Within r2SCAN+rVV10, AgAuBr2Cs4 (I4/mmm) is found to have an in-plane electron effective mass m*ab of 0.33 m_0 and an electron effective mass along [001] of 10 m_0.
melt-quenched amorphous SiO2-Li2O-CaO (molar ratio 82.2:11.1:6.7) was studied in r2SCAN+rVV10 (remark: a learned potential made the glass; this method failed its lab check; its conductivities tend to be low), where its vibrational thermal conductivity at 600 K in the Allen–Feldman model equals 1.11 W/mK.
C2H7NaO4S2 (Pna2_1) was studied in r2SCAN+rVV10, where its number of 3p electrons per sulfur atom in filled states equals 2.8 and its occupied S 3p band centre relative to the VBM equals -3.19 eV.
Within GGA-PBEsol, half-Heusler GeHfPt (F-43m) (10 GPa) is found to have a lowest ω_opt(Γ) (< 0 if imaginary) of 191.2 cm-1, a mean κ_lat (T = 300 K) of 24.46 W/mK and a directionally averaged lattice thermal conductivity at 300 K without isotope scattering of 25.13 W/mK.
CrF6Sr (R-3m) was studied in SOGGA11, where its near-Fermi-level density of states (DOS, window half-width ≈ 0.2 eV) equals 0.987 states/eV per atom, its spin polarisation near the Fermi level equals 100 % and its largest on-site spin moment equals 1.937 Bohr magnetons.
Within r²SCAN, BaPdZn2 (Cmcm) is found to have a K0 of 48 GPa.
cubic CoSi(100) on top of tetragonal Mo5Si3(100) was studied in r2SCAN+rVV10, where its work of separation equals 4.26 J/m², its shortest interatomic distance across the interface equals 2.29 Å and its contact potential across the interface equals 0.278 eV.
CaCuAgSi2 (I-4m2) was studied in r²SCAN, where its worst-axis ρ0λ equals 16.1 ×10⁻¹⁶ Ω m².
an Ag2F6Fe(110) slab (C2/m) (Ag termination above 2 F) was studied in r²SCAN, where its mean in-plane tensile surface stress equals -0.2 N/m.
Ni8Sn (I4/mmm) was studied in GGA-PBEsol, where its formation energy per atom equals -0.06 eV per atom.
Ag3NbS2TeSe (Cm) was studied in HSE, where its calculated energy band gap equals 2.09 eV.
Within r2SCAN+rVV10, Pbam Bi2Al4O9(010) on P-4m2 InGaSb2(100) [zincblende (110)] is found to have a work of separation of 0.25 J/m², a shortest interatomic distance across the interface of 2.23 Å and an interfacial dipole energy of -0.85 eV.